First-principles data

r²SCAN predicts that tetragonal Ir-Cu-Ga compound Ir2CuGa2 in P4/mbm, no. 127 has a volume of the unit cell of 145.4 Å³ and a number of formula units Z of 2.
SevenNet-l3i5 (machine-learned potential) predicts that V6FePt in Pm-3 has a volume of the unit cell (8 atoms) of 105.0 Å³.
r²SCAN gives tetragonal Pd-Hg-In compound Pd5Hg2In4 in I4/mmm, no. 139 a volume of the unit cell (22 atoms) of 396.2 Å³.
r²SCAN+rVV10 predicts that Zn4GeTe5 in I-4 has a volume of the unit cell (Z = 2) of 597.0 Å³.
vdW-DF2 gives GaAl3P3Bi in R3m a volume of the unit cell (hexagonal axes) of 594.9 Å³ and a number of atoms in the cell of 24.
PBEsol predicts that GaInPAs in I-4m2 has a volume of the unit cell of 768.7 Å³ and a number of formula units Z of 8.
HSEsol gives TlAlSi2Te6 in C2 a volume of the unit cell (20 atoms) of 744.6 Å³ and a volume per atom of 37.23 Å³.
Stillinger-Weber (force field) predicts that trigonal Cd2Hg2S3Se in P3m1, no. 156 has a volume of the unit cell of 205.5 Å³ and a number of formula units Z of 1.